Computed values

formula, space group, case, method, result
YMn2O6, P-31m, -, r2SCAN+U, on-site magnetic moment m_Mn 2.52 μB; on-site magnetic moment m_O -0.13 μB
Ca3LaSi8, P-4m2, -, r2SCAN, main component Vzz of the EFG tensor at La -1.27 ×10²¹ V/m²; La quadrupolar asymmetry parameter ηQ 0.00; La NQCC (absolute value) 6.33 MHz; highest nuclear quadrupole resonance frequency of lanthanum 1.36 MHz
2H-tungsten disulfide, -, tantalum substitutional on tungsten adjacent to a chlorine substitutional on sulfur, HSE06, association energy (energy released on pairing) for Cl(S)^+ + Ta(W)^- -> (Cl(S)–Ta(W))^0 0.77 eV
Cr3NiAs4, P2/m, -, r2SCAN, shortest Ni–As distance 2.47 angstrom; shortest Cr–As distance 2.52 angstrom
LaLuS2, R3m, -, LDA (VWN), average DOS within approximately ±0.2 eV of the Fermi level 0.340 states/eV per atom
LiNb2Pd, P4/nmm, spin-orbit: if heavy, r2SCAN with the coupling to phonons, "electronic heat capacity coefficient calculated with r2SCAN, after any correction for spin-orbit interaction 12.56 mJ/(mol K²)"
SrAu2O4, I41/a, -, r2SCAN, "u_rms,∥c(Sr, 298 K) 0.082 angstrom; square root of the mean-square displacement (MSD) of Sr along an axis normal to c at 298 K 0.084 angstrom; u_rms,∥c(Au, 298 K) 0.058 angstrom; square root of the mean-square displacement (MSD) of Au along an axis normal to c at 298 K 0.069 angstrom; u_rms,∥c(O, 298 K) 0.074 angstrom; square root of the mean-square displacement (MSD) of O along an axis normal to c at 298 K 0.089 angstrom"
"film of SbI3 (0001) on hexagonal MoTe2 (0001), coincidence cell 2", -, -, r2SCAN+rVV10, W_sep 0.230 J/m^2; d_min (film–substrate) 3.85 angstrom; dipole-induced potential shift at the interface -0.0174 eV
SrNbSbO6, P-31c, -, r2SCAN, ⟨V_Bader⟩(Sr) 17.9 Å3; ⟨V_Bader⟩(Nb) 9.0 Å3; ⟨V_Bader⟩(Sb) 9.0 Å3; ⟨V_Bader⟩(O) 15.8 Å3
Ra2AcSbO6, R-3, -, HSE06, theoretical lowest direct bandgap 5.15 eV; theoretical band gap including spin-orbit coupling 4.81 eV; theoretical lowest direct bandgap including spin-orbit interaction 5.16 eV
CuAlTeS, Cc, "copper-site vacancy, defect formation energy minimized over growth conditions", r2SCAN with HSE06 band edges, formation energy at the VBM for charge state 0 0.84 eV; formation energy at the VBM for charge state -1 0.92 eV
GaAlS3, Cc, -, r2SCAN, max. longitudinal piezo coefficient e 0.13 C m⁻²; effective d33 along the optimum direction 2.7 pC/N; largest piezoelectric shear constant d 6.4 pC/N; magnitude of the hydrostatic piezoelectric strain constant 4.8 pC/N; largest longitudinal piezoelectric voltage constant 41.2 mV m/N; maximum k_t² 0.5 %
Sm5Ir2, C2/c, -, r2SCAN, Drude plasma frequency 2.08 eV; RMS Fermi velocity 2.20 ×10⁵ m/s; product of electrical resistivity ρ and carrier mean free path λ 27.0 ×10⁻¹⁶ Ω m²; min. plasma freq. 1.90 eV; largest principal plasma frequency 2.17 eV; ρ0λ along the best axis 25.0 ×10⁻¹⁶ Ω m²
YNbSi, I4/mmm, -, r2SCAN, real part of the dielectric function at 633 nm 4.2; imaginary part of the dielectric constant at a wavelength of 633 nm 17
Co5Ni, P-62m, -, PBEsol+DMFT at 600 K with a fixed double counting, "spectral weight on magnetic ions normalised to the total at the poorer edge of the DMFT energy gap, assigned 0 if there is no gap or a broad band sets it 0.00 %"
gallium bismuthide, C2/m, -, r2SCAN+rVV10, C44 2.8 GPa; C55 4.9 GPa; C66 9.3 GPa; C15 7.6 GPa; C25 -0.8 GPa; C35 -6.9 GPa